First-principles data

- La2Pt2O7 (Fd-3m), free carriers (electrons): HSE06 + SOC thermopower S with 1e+18 carriers/cm³ at 900 K -686 μV/K, thermopower S with 1e+19 carriers/cm³ at 900 K -488 μV/K, thermopower S with 1e+20 carriers/cm³ at 900 K -292 μV/K, thermopower S with 1e+21 carriers/cm³ at 900 K -120 μV/K
- HgC4N3H5Cl2 (P21/m), holes: r2SCAN + SOC thermopower S with 1e+18 carriers/cm³ at 900 K 802 μV/K, thermopower S with 1e+19 carriers/cm³ at 900 K 604 μV/K, thermopower S with 1e+20 carriers/cm³ at 900 K 406 μV/K, thermopower S with 1e+21 carriers/cm³ at 900 K 215 μV/K
- monazite-type SrSeO4, holes in the valence band: HSE06 + SOC (remark: The holes are so heavy that they may hop rather than move in bands, which the calculation assumes) thermopower S with 1e+18 carriers/cm³ at 900 K 860 μV/K, thermopower S with 1e+19 carriers/cm³ at 900 K 661 μV/K, thermopower S with 1e+20 carriers/cm³ at 900 K 463 μV/K, thermopower S with 1e+21 carriers/cm³ at 900 K 265 μV/K
- stibioclaudetite (SbAsO3) (P2_1/c), holes in the valence band: HSE06 + SOC thermopower S with 1e+18 carriers/cm³ at 900 K 806 μV/K, thermopower S with 1e+19 carriers/cm³ at 900 K 608 μV/K, thermopower S with 1e+20 carriers/cm³ at 900 K 409 μV/K, thermopower S with 1e+21 carriers/cm³ at 900 K 210 μV/K